[r²SCAN] LaRhP (I41md, No. 109): unit-cell volume = 247.6 Å³, number of formula units Z = 4
[PBE] MgMnS2 (Cm) (remark: not the ground state): unit cell volume = 144.3 Å³, number of atoms in the cell = 8
[PBEsol] gamma titanium aluminide: unit cell volume = 31.56 Å³, number of atoms in the cell = 2
[rVV10] Sn4Ge4Te9S3 (P1, No. 1): unit cell volume = 647.8 Å³, number of formula units Z = 1
[PET-OMat-S (machine-learned potential)] KBaSb (F-43m, No. 216): cell volume V = 569.2 Å³, number of formula units Z = 4
[r²SCAN+rVV10] C12H7Cl4NO2S (P-1, No. 2): unit cell volume = 698.2 Å³, number of atoms in the cell = 54, volume per atom = 12.93 Å³
[AM05] Co2AgCuAl6 (P3m1, No. 156): cell volume V = 145.7 Å³, number of atoms in the cell = 10
[r²SCAN+rVV10] Be3MgO4 (I-42m): volume of the conventional unit cell (16 atoms) = 126.2 Å³
[HSE06] Ti2Ni12AlGa (I4/mmm, No. 139): volume of the unit cell = 357.0 Å³, number of formula units Z = 2
[PBEsol] 2H-CuYO2: unit cell volume (Z = 2) = 120.5 Å³
[PBEsol] idealized high-cristobalite gallium phosphate: unit-cell volume (24 atoms) = 451.4 Å³
[HSE06+D3] Ga2SbSe4 (P4/nnc, No. 126): unit cell volume = 692.7 Å³, number of atoms in the cell = 28